DFT results

At the r2SCAN meta-GGA level, ZrSnO4 (Cmmm) shows a pressure coefficient of the highest-frequency mode of 5.8 cm-1/GPa, a γ_i of the highest-frequency mode of 1.55, a minimum Grüneisen coefficient of vibrational modes with wavenumbers of at least 50 cm-1 of -6.9 and a B_0 of 206 GPa. According to r2SCAN+U+rVV10 shifted to the HSE06 gap, CdMnH2F8 (C2/m) has a lowest photon energy with direct absorption coefficient α_dir ≥ 1 μm⁻¹ of 5.74 eV, a calculated absorption onset energy minus bandgap of 0.69 eV, a lowest photon energy with direct absorption coefficient α_dir ≥ 10 μm⁻¹ of 6.28 eV, an α at 589 nm (direct transitions only) of 0.00 per μm and an ideal solar cell efficiency for a 0.5 μm thick absorber with direct absorption only of 0.0 %. According to r2SCAN meta-GGA, Sr2YGeS5 (Cmc2_1) has an EFG tensor eigenvalue V_zz for Y of 4.02 ×10²¹ V/m², an EFG asymmetry (Y) of 0.49, an EFG tensor eigenvalue V_zz for Ge of -9.04 ×10²¹ V/m², an EFG asymmetry (Ge) of 0.76, a size of the Ge NMR quadrupolar coupling C_Q of 42.8 MHz and a highest NQR transition frequency for Ge of 6.79 MHz. According to r2SCAN+U, Ba2ThMoO6 (I4/m) has an n-type DOS effective mass of 2.3 m₀, an electron effective density of states (Nc) at 300 K of 8.7e+19 cm^-3, an energy of the next same-spin conduction band above the lowest conduction band of 0.94 eV, an effective hole mass of 8.7 m₀, a hole DOS effective mass of 17 m₀ and an effective DOS N_v (T = 300 K) of 1.8e+21 cm^-3. At the r2SCAN+rVV10 level, a (001)-oriented surface of TaCu (P4/nmm) shows a work function Φ of 4.73 eV. At the r2SCAN meta-GGA level, Mg7Pt2Au2 (Imm2) shows a modulus of rigidity (G) of 30 GPa and a Young's modulus E of 80 GPa. According to HSE06 hybrid DFT, Ti5In3 (Cmmm) has an average volume per atom of 18.5 A^3/atom. According to r2SCAN meta-GGA, Cs2TlBr3 (Immm) has a lowest ω_opt(Γ) (< 0 if imaginary) of -28.14 cm⁻¹.